{"formula": "Sr2FeF6", "sg": "Cmce, orthorhombic", "xc": "PBE+U", "unit cell volume (Z = 4) [Å³]": 572.0, "volume per atom [Å³]": 15.89}
{"formula": "GeSiN2O", "sg": "P21, monoclinic", "xc": "revPBE+D3(BJ)-ATM", "unit cell volume (10 atoms) [Å³]": 127.0}
{"formula": "TiCrAs2", "sg": "P-3m1, trigonal", "xc": "r2SCAN meta-GGA", "unit cell volume [Å³]": 68.20, "number of formula units Z": 1}
{"formula": "YNbC2", "sg": "R-3m, rhombohedral", "xc": "r2SCAN meta-GGA", "unit cell volume (hexagonal axes) [Å³]": 159.0, "number of atoms in the cell": 12}
{"formula": "alpha-Ge", "xc": "rev-vdW-DF2", "unit cell volume (8 atoms) [Å³]": 193.9}
{"formula": "ScNb3O6", "sg": "P6322", "xc": "HSE06 hybrid DFT", "unit cell volume [Å³]": 235.2, "number of atoms in the cell": 20}
{"formula": "Lu6IrTe2", "sg": "P-62m, hexagonal", "xc": "DFT (PBEsol)", "unit cell volume (Z = 1) [Å³]": 216.4}
{"formula": "blue gold (AuIn2)", "xc": "DFT-LDA", "unit cell volume [Å³]": 271.0, "number of atoms in the cell": 12}
{"formula": "OF2", "sg": "Pnma, orthorhombic", "xc": "vdW-DF3-opt2", "unit cell volume (Z = 4) [Å³]": 165.4, "volume per atom [Å³]": 13.79}
{"formula": "MgIn2HfN4", "sg": "P2/m, monoclinic", "xc": "SOGGA", "unit cell volume (8 atoms) [Å³]": 93.48, "volume per atom [Å³]": 11.68}
{"formula": "Mg2Zn3Te2O3", "sg": "P1", "xc": "DFT (PBEsol)", "unit cell volume [Å³]": 171.3, "number of formula units Z": 1}
{"formula": "TiCo2PdSi4", "sg": "Pm, monoclinic", "xc": "SevenNet-0 (machine-learned potential)", "unit cell volume (8 atoms) [Å³]": 107.1}
{"formula": "Ga3Al2N3As2", "sg": "Cm", "xc": "DFT (PBEsol)", "unit cell volume [Å³]": 296.3, "number of atoms in the cell": 20}
{"formula": "WMo2Ru2", "sg": "I4mm, tetragonal", "xc": "PET-OMat-S (machine-learned potential)", "unit cell volume (10 atoms) [Å³]": 153.7}
{"formula": "FrYMnSe3", "sg": "Cmcm", "xc": "r²SCAN+rVV10", "unit cell volume (Z = 4) [Å³]": 741.8, "volume per atom [Å³]": 30.91}
{"formula": "MgCN2", "sg": "R-3m, rhombohedral", "xc": "HSE06 hybrid DFT", "unit cell volume (hexagonal axes) [Å³]": 84.12, "number of atoms in the cell": 12}
{"formula": "cubic TaC", "xc": "r²SCAN+rVV10", "unit cell volume [Å³]": 88.31, "number of atoms in the cell": 8}
{"formula": "ScGaN2", "sg": "P3m1, trigonal", "xc": "r2SCAN meta-GGA", "unit cell volume [Å³]": 103.7, "number of formula units Z": 2, "volume per atom [Å³]": 12.96}
{"formula": "TaMo5", "sg": "Cmmm", "xc": "TPSS", "unit cell volume [Å³]": 191.8, "number of formula units Z": 2}
{"formula": "LaAgO", "sg": "P4/nmm, tetragonal", "xc": "r2SCAN meta-GGA", "unit cell volume (6 atoms) [Å³]": 128.3}
{"formula": "rock-salt InN", "xc": "DFT-LDA", "unit cell volume (8 atoms) [Å³]": 97.66, "volume per atom [Å³]": 12.21}
{"formula": "defect chalcopyrite CdIn2Te4", "sg": "I-4, tetragonal", "xc": "rev-vdW-DF2", "unit cell volume (Z = 2) [Å³]": 497.8}
{"formula": "CaTi2O4", "sg": "Cmcm, orthorhombic", "xc": "r2SCAN meta-GGA", "unit cell volume (28 atoms) [Å³]": 301.2, "volume per atom [Å³]": 10.76}
{"formula": "Ca2CoPtN2", "sg": "Pmmm, orthorhombic", "xc": "MACE-MPA-0 (machine-learned potential)", "unit cell volume [Å³]": 95.32, "number of atoms in the cell": 6, "volume per atom [Å³]": 15.89}
{"formula": "LaMgPd2", "sg": "Fm-3m", "xc": "r2SCAN meta-GGA", "unit cell volume [Å³]": 338.7, "number of formula units Z": 4, "volume per atom [Å³]": 21.17}
{"formula": "CaTi5O11", "sg": "Pnma, orthorhombic", "xc": "r²SCAN+U", "unit cell volume (68 atoms) [Å³]": 810.6, "volume per atom [Å³]": 11.92}
{"formula": "Ti2Si3S", "sg": "Cmcm, orthorhombic", "xc": "r2SCAN meta-GGA", "unit cell volume (24 atoms) [Å³]": 349.9}
{"formula": "CuZnInSe3", "sg": "Cm, monoclinic", "xc": "PET-OMat-S+D3(BJ) (machine-learned potential)", "unit cell volume [Å³]": 285.2, "number of atoms in the cell": 12, "volume per atom [Å³]": 23.77}
{"formula": "BaBeCl4", "sg": "I-4, tetragonal", "xc": "r²SCAN+rVV10", "unit cell volume [Å³]": 278.4, "number of formula units Z": 2}
{"formula": "Ag2CuPS4", "sg": "I-4, tetragonal", "xc": "r2SCAN meta-GGA", "unit cell volume (Z = 2) [Å³]": 318.7}
{"formula": "NaSr3Nb6W3Te3O36", "sg": "P-3m1, trigonal", "xc": "r2SCAN meta-GGA", "unit cell volume (52 atoms) [Å³]": 714.5}
{"formula": "ZrTiHfS6", "sg": "Cm, monoclinic", "xc": "BEEF-vdW", "unit cell volume (18 atoms) [Å³]": 420.4}